[r2SCAN+rVV10] cubic Pd₃Sn(110) grown on cubic CrN(100) (remark: this method failed a lab check: work of separation): work of separation = 2.29 J/m²
[r2SCAN+rVV10] monoclinic Nb₂Se(001) grown on hexagonal MgB₂(101̄1): work of separation = 1.49 J/m², shortest distance across = 2.21 Å, contact potential = 0.0619 eV
[r2SCAN+rVV10] film of Pd(111) on O-terminated PtCoO₂(0001): work of separation = 2.77 J/m², work of adhesion (at most twice the metal's surface energy) = 2.77 J/m², contact angle = 62 degrees, spacing = 2.05 Å
[r2SCAN+rVV10] cubic MgS(100) grown on orthorhombic Cs₂Se₃(010): work of separation = 0.353 J/m², shortest distance across = 2.85 Å, interface dipole = 1.93 eV
[r2SCAN+rVV10] Pnma CaTiO3(001) on F-43m BP(110): work of separation = 1.60 J/m², shortest distance across = 1.47 Å, interface dipole = -2.20 eV
[r2SCAN+rVV10] cubic Fe(110) grown on hexagonal WS₂(0001) (remark: this method failed a lab check: work of separation): work of separation = 1.28 J/m²
[r2SCAN+rVV10] monoclinic Nb₂Se₃(101̄) grown on body-centered cubic W(100): work of separation = 2.32 J/m², shortest distance across = 2.45 Å, contact potential = 0.413 eV
[r2SCAN+rVV10] film of CuZn(110) on VN(110): work of separation = 2.74 J/m², work of adhesion (at most twice the metal's surface energy) = 2.74 J/m², contact angle = 46 degrees, spacing = 2.06 Å
[r2SCAN+rVV10] cubic LaTe(100) grown on tetragonal CoPt(101), fit 2: work of separation = 2.20 J/m², shortest distance across = 2.74 Å, contact potential = -2.35 eV
[r2SCAN+rVV10] rhombohedral Sb₂TeSe₂(0001) grown on ferroelectric orthorhombic HfO₂(100): work of separation = 0.35 J/m², shortest distance across = 3.20 Å, interface dipole = -0.48 eV
[r2SCAN+rVV10] hexagonal MoTe₂(0001) grown on tetragonal LaOBr(001): work of separation = 0.243 J/m², shortest distance across = 3.86 Å, interface dipole = 0.146 eV
[r2SCAN+rVV10] Pnma GdScO3(100) on P4mm BaTiO3(110), fit 2: work of separation = 2.73 J/m², shortest distance across = 1.98 Å, interface dipole = -0.0214 eV
[r2SCAN+rVV10] rhombohedral NaHoS₂(101̄4) grown on orthorhombic Bi₂TeO₅(100): work of separation = 0.683 J/m², shortest distance across = 2.27 Å, interface dipole = 0.478 eV
[r2SCAN+rVV10] orthorhombic InS(010) grown on tetragonal InGaSb₂(100) [zincblende (110)], fit 2: work of separation = 0.731 J/m², shortest distance across = 2.36 Å, interface dipole = 1.16 eV
[r2SCAN+rVV10] rock-salt NbN(100) grown on rhombohedral RbLaS₂(101̄4) (remark: this method failed a lab check: work of separation): work of separation = 0.77 J/m²
[r2SCAN+rVV10] Au(001) on HfN(110) (rock salt structure): work of separation = 2.98 J/m², work of adhesion (at most twice the metal's surface energy) = 2.79 J/m², contact angle = 0 degrees, spacing = 2.23 Å
[r2SCAN+rVV10] cubic BaZrO₃(100) grown on antiferroelectric PbZrO₃(001): work of separation = 2.69 J/m², shortest distance across = 2.10 Å, interface dipole = -1.69 eV
[r2SCAN+rVV10] tetragonal Ti₅Te₄(100) grown on cubic PbTe(110) (remark: this method failed a lab check: work of separation): work of separation = 0.300 J/m²
[r2SCAN+rVV10] trigonal La₂O₃(0001) grown on hexagonal WSe₂(0001): work of separation = 0.350 J/m², shortest distance across = 3.13 Å, interface dipole = 0.0143 eV
[r2SCAN+rVV10] cubic RbCl(110) grown on cubic InP(110): work of separation = 0.305 J/m², shortest distance across = 2.57 Å, interface dipole = -1.55 eV
[r2SCAN+rVV10] P42/n Zr3Si(110) on Pbam Ru5Si3(010): work of separation = 4.79 J/m², shortest distance across = 2.48 Å, contact potential = -0.93 eV
[r2SCAN+rVV10] cubic KZnF₃(100) grown on cubic Ge(100): work of separation = 0.841 J/m², shortest distance across = 2.24 Å, interface dipole = -0.373 eV
[r2SCAN+rVV10] I41/amd ScVO4(100) on I41/amd HfSiO4(100): work of separation = 2.07 J/m², shortest distance across = 2.10 Å, interface dipole = -0.17 eV
[r2SCAN+rVV10] hexagonal MnSb(101̄0) grown on orthorhombic Sr₂Ta₂O₇(010) (remark: this method failed a lab check: work of separation): work of separation = 0.36 J/m²
[r2SCAN+rVV10] bixbyite Ho₂O₃(110) grown on cubic SrF₂(110): work of separation = 1.05 J/m², shortest distance across = 2.24 Å, interface dipole = 0.41 eV
[r2SCAN+rVV10] tetragonal LaOCl(001) grown on orthorhombic MgB₇(010): work of separation = 0.403 J/m², shortest distance across = 2.42 Å, interface dipole = -0.0411 eV
[r2SCAN+rVV10] F-43m GaN(110) on Fm-3m Mg2Ge(110): work of separation = 2.18 J/m², shortest distance across = 2.09 Å, interface dipole = -0.02 eV
[r2SCAN+rVV10] cubic TbNiSb(100) grown on tetragonal Ba₂ZrO₄(001): work of separation = 0.947 J/m², shortest distance across = 1.87 Å, interface dipole = 2.61 eV
[r2SCAN+rVV10] F-43m InAs(110) on Pm-3m BaZrO3(110): work of separation = 1.15 J/m², shortest distance across = 2.18 Å, interface dipole = 1.24 eV
[r2SCAN+rVV10] film of Cr(110) on rutile-type TiO₂(101) (remark: this method failed a lab check: a work of adhesion's change between two substrates): work of separation = 2.36 J/m², work of adhesion (at most twice the metal's surface energy) = 2.36 J/m², contact angle = 104 degrees
[r2SCAN+rVV10] film of Pb(001) on VB(111): work of separation = 1.70 J/m², work of adhesion (at most twice the metal's surface energy) = 0.93 J/m², contact angle = 0 degrees, spacing = 2.13 Å
[r2SCAN+rVV10] I4/mmm Pa(110) on R-3 CrI3(0001) (remark: this method failed a lab check: work of separation): work of separation = 1.14 J/m²